First-principles data

rhombohedral AuPd8Y3 (R3m); r2SCAN meta-GGA; resistivity × MFP, worst axis: 22.6 ×10⁻¹⁶ Ω m²
trigonal Pt9TiHf2 (P-3m1); r2SCAN meta-GGA; lowest Γ-point phonon frequency excluding acoustic modes (imaginary reported as negative): 66.57 1/cm
monoclinic Sn5Al2Ca4 (P2/m); r2SCAN meta-GGA; Ca-3d N(E_F) per eV per Ca atom: 0.22; Al-3p N(E_F) per eV per Al atom: 0.21; Sn-5s N(E_F) per eV per Sn atom: 0.040; Sn-5p N(E_F) per eV per Sn atom: 0.27
ZnTe (P63mc); r²SCAN shifted to the HSE06 gap with spin–orbit coupling; refractive index n (λ → ∞): 2.72; electronic dielectric constant: 7.42; refractive index n (λ = 589 nm): 3.04; static electronic birefringence: 0.005; refractive-index anisotropy at 589 nm: 0.004; energy at which direct absorption first reaches 1 per micrometre: 2.16 eV [experiment: ZnTe (F-43m): electronic permittivity = 7.28 (300 K); ZnTe (zincblende, F-43m): refractive index = 2.8 (at 1030 nm)]
monoclinic Ni2Ca3Ge4 (C2/m); r2SCAN meta-GGA; cell volume per atom: 19.6 A^3/atom
monoclinic ZnMoO4·H2O (C2/c); r2SCAN meta-GGA; formation energy per atom: -1.66 eV/atom
calcite LuBO3 (R-3c), temperature: 300; r2SCAN meta-GGA; lattice thermal conductivity along the most conductive direction at 300 K (BTE, r2SCAN): 9.46 W/(m K); κ_L (avg., isotopically pure, 300 K, r2SCAN-BTE): 9.02 W/(m K); four-phonon contribution to the total scattering rate of heat-carrying phonons at 300 K (BTE, r2SCAN): 4.7 %; cutoff MFP giving half of the total lattice thermal conductivity at 300 K by the BTE with the r2SCAN meta-GGA: 51.8 nm; lattice thermal conductivity along the a axis at 300 K from the Boltzmann transport equation with r2SCAN: 8.60 W/(m K); κ_ph(300 K) parallel to b from the Peierls–Boltzmann equation at the r²SCAN level: 8.60 W/(m K)
Cs2LiAgThO4 (Cm); HSE06 hybrid DFT (remark: without LO-TO splitting); highest-frequency Γ mode without LO–TO splitting: 599 1/cm
Cu6Ga6Sn (Immm); r2SCAN meta-GGA; number of electrons in occupied 3d states per Cu atom: 9.7; occupied Cu 3d band center relative to the Fermi level: -3.65 eV; number of electrons in occupied 4s states per Ga atom: 1.2; occupied Ga 4s band center relative to the Fermi level: -6.36 eV; number of electrons in occupied 4p states per Ga atom: 2.3; occupied Ga 4p band center relative to the Fermi level: -4.27 eV
monoclinic BeZnCu3O5 (Cm); a test of r²SCAN+U's magnetic order (no splitting calculated) (remark: not an altermagnet); average altermagnetic spin splitting (HSE06): 0.000 eV
orthorhombic NbCs5S4Br2 (Amm2); r²SCAN+rVV10; energy above the convex hull: 76 meV/atom; crystal binding energy relative to isolated atoms: 3.79 eV/atom; volumetric mass density: 3.51 g cm⁻³
Ca3MnN3 (Cmcm), (111) surface, ending in Ca over Ca and N; r2SCAN meta-GGA; energy of the lowest unoccupied surface state below the CBM: 0.10 eV; isotropic part of the surface stress tensor (positive for tension): 0.2 N/m
orthorhombic RbO (001) on TiO2 (110) (P42/mnm), fit 3; r²SCAN+rVV10 with HSE06 band edges; band offset VBM(RbO) − VBM(TiO2): 2.02 eV; band offset CBM(RbO) − CBM(TiO2): 2.14 eV
orthorhombic ZnHgCdS3 (Imm2); Stillinger-Weber (force field); lowest Γ-point phonon frequency excluding acoustic modes (imaginary reported as negative): 66.50 1/cm
monoclinic Sr6Te3Se2S (C2/m); r2SCAN meta-GGA; r2SCAN E_g w/o SOC: 2.12 eV
orthorhombic H2HgNCl (Pmma); r²SCAN+D3(BJ) (remark: without LO-TO splitting); highest-frequency Γ mode without LO–TO splitting: 3367 1/cm
tetragonal Cu2BeGeTe4 (I-42m); DFT (PBEsol); second-order elastic constant C33: 82.76 GPa; second-order elastic constant C44: 35.56 GPa; ν_H: 0.306; isotropic aggregate V_P: 3.956 km s⁻¹; aggregate shear-wave velocity V_S: 2.092 km s⁻¹; Θ_D (elastic): 237.8 K
trigonal PdMg2K3F9 (P-3m1); HSE06 hybrid DFT; calculated band gap: 4.21 eV
chalcopyrite Ga2AsP (I-42d), P 2p3/2 core level; HSE06 hybrid DFT; binding energy E_B (E_VBM = 0): 128.17 eV
InOBr/SnSe2 van der Waals heterostructure; r²SCAN+rVV10 with HSE06 band edges (remark: this method failed a lab check: barrier for holes); band offset VBM(SnSe2) − VBM(InOBr): 1.45 eV
CdI2 (P-3m1), at 300 K; r²SCAN+rVV10; phonon frequency below which 50% of the heat is carried: 30 1/cm; phonon frequency below which 90% of the heat is carried: 63 1/cm
BeHg2MgTe4 (I-4); HSE06 hybrid DFT; lowest Γ-point phonon frequency excluding acoustic modes (imaginary reported as negative): 32.05 1/cm
SiN2 (Pa-3), S on N's site; r²SCAN with HSE06 band edges; luminescence band width at 300 K for capture of a hole by the defect with charge 0: 0.86 eV
Ti2Fe2CoRhGa2 (P-4m2); r2SCAN meta-GGA; single-crystal elastic constant C11: 359 GPa; single-crystal elastic constant C12: 88.4 GPa; single-crystal elastic constant C13: 117 GPa; single-crystal elastic constant C33: 342 GPa; single-crystal elastic constant C44: 136 GPa; single-crystal elastic constant C66: 111 GPa